Computed values

When Cr2PtNiO6 (space group R3, #146) (temperature: 300) is calculated with Boltzmann equation in r2SCAN+U (remark: without scattering by spins), the average lattice thermal conductivity at 300 K (r2SCAN+U) is 28.9 W m⁻¹ K⁻¹, the lowest directional κ_L at 300 K (r2SCAN+U, phonon BTE) is 28.91 W m⁻¹ K⁻¹ and the r2SCAN+U Boltzmann-transport phonon thermal conductivity anisotropy factor (highest/lowest direction) at T = 300 K is 1.00. We ran Boltzmann equation in r2SCAN+U on LaMoO3 (space group Pnma) (temperature: 300) (remark: without scattering by spins) and found that its average lattice thermal conductivity at 300 K (r2SCAN+U) is 5.24 W m⁻¹ K⁻¹, its lowest directional κ_L at 300 K (r2SCAN+U, phonon BTE) is 5.04 W m⁻¹ K⁻¹ and its r2SCAN+U Boltzmann-transport phonon thermal conductivity anisotropy factor (highest/lowest direction) at T = 300 K is 1.07.